First-principles data

| Formula | Space group | System | Method | a-axis drift mobility (300 K) [cm2/V·s] | c-axis drift mobility (300 K) [cm2/V·s] |
|---|---|---|---|---|---|
| cristobalite-like germanium diselenide | No. 122 | hole-type charge carriers | PBEsol on HSE06 bands+SOC | 48 | 88 |